ThB12 in Fm-3m / PET-OMat-S (machine-learned potential) / unit cell volume: 438.1 Å³ / number of atoms in the cell: 52 / volume per atom: 8.425 Å³
tetragonal perovskite PbTiO3 / MACE-MPA-0 (machine-learned potential) / unit cell volume: 72.18 Å³ / number of formula units Z: 1
CuSnP2 in I-42d / PBE / conventional cell volume (Z = 4): 352.5 Å³
orthorhombic Ga2Al4N3As3 in Pmm2 / optB88-vdW / volume of the conventional unit cell: 193.0 Å³ / number of formula units Z: 1
triclinic Mo19O48 in P1 / r²SCAN+U / unit cell volume (Z = 1): 1207 Å³ / volume per atom: 18.01 Å³
hexagonal LuAuSn in P63mc / rev-vdW-DF2 / cell volume (6 atoms): 135.7 Å³
orthorhombic CuGaTe2 in Fdd2 / r²SCAN / unit cell volume: 874.9 Å³ / number of atoms in the cell: 32 / volume per atom: 27.34 Å³
monoclinic Tl2NiGeO5 in P21/m / r²SCAN+U / volume of the conventional unit cell: 510.5 Å³ / number of atoms in the cell: 36
YZn2Al in Cmcm / PET-OMAD-S (machine-learned potential) / conventional cell volume: 288.9 Å³ / number of formula units Z: 4 / volume per atom: 18.06 Å³
ZrTi2Ga4 in I4/mmm / r²SCAN / cell volume V (Z = 2): 231.4 Å³
orthorhombic Mn2N in Pnnm / r²SCAN+rVV10 / cell volume (6 atoms): 59.31 Å³
Ca4Ta6O19 in I23 / r²SCAN+rVV10 / unit cell volume: 784.2 Å³ / number of atoms in the cell: 58 / volume per atom: 13.52 Å³
Ir4Ni5 in I4/mmm / PBEsol / unit cell volume (Z = 2): 218.4 Å³
Y3Ru2Pt in P4/mmm / r²SCAN / conventional cell volume: 120.0 Å³ / number of formula units Z: 1
ScTaCoSi2 in C2/m / r²SCAN / unit cell volume (20 atoms): 293.9 Å³
cubic ordered Hg0.125Zn0.875Te in F-43m / HSE06 / unit-cell volume (64 atoms): 1905 Å³
tetragonal SrBiSe2F in P4/nmm / r²SCAN+rVV10 / unit cell volume (Z = 2): 248.8 Å³
rhombohedral CdHfO3 in R-3 / MACE-MPA-0 (machine-learned potential) / volume of the conventional unit cell (hexagonal axes): 406.0 Å³ / number of formula units Z: 6
monoclinic LiFe4CrO8 in C2/m / PBE+U / unit-cell volume (28 atoms): 296.0 Å³ / volume per atom: 10.57 Å³
trigonal MnTe2 in P-3m1 / LDA (remark: doubtful) / cell volume: 68.04 Å³ / number of formula units Z: 1
trigonal ZrTiWTe6 in P-31m / rev-vdW-DF2 / unit cell volume (Z = 2): 485.7 Å³
Ti2Sn2S5Se3 in Pm / rev-vdW-DF2 / volume of the unit cell (12 atoms): 267.7 Å³ / volume per atom: 22.30 Å³
trigonal ordered CdS0.5Te0.5 in P3m1 / Stillinger-Weber (force field) / cell volume V (4 atoms): 116.5 Å³ / volume per atom: 29.13 Å³
hexagonal Mg3In2Cl8 in P63mc / HSE06 / cell volume V (Z = 2): 772.2 Å³ / volume per atom: 29.70 Å³
monoclinic La2V2B3 in C2/m / PET-OMat-S (machine-learned potential) / cell volume V: 255.6 Å³ / number of formula units Z: 2 / volume per atom: 18.26 Å³
beta-Ge3N4 in P63/m / PBE+D3(BJ) / volume of the conventional unit cell: 179.3 Å³ / number of atoms in the cell: 14
orthorhombic NbCoGe in Pnma / SevenNet-l3i5 (machine-learned potential) / volume of the conventional unit cell (Z = 4): 171.6 Å³ / volume per atom: 14.30 Å³
tetragonal CrMn4Si2 in P4/nmm / r²SCAN / unit cell volume (Z = 2): 180.0 Å³
cubic HgInI in F-43m / PBEsol / conventional cell volume (Z = 4): 448.7 Å³
monoclinic LaIn3O6 in P21/m / r²SCAN / volume of the unit cell (Z = 2): 260.8 Å³
InFeO3 in Pm-3m / r²SCAN / unit cell volume (Z = 1): 53.82 Å³ / volume per atom: 10.76 Å³
trigonal PtAlNbO6 in P312 / r²SCAN / unit cell volume (9 atoms): 92.25 Å³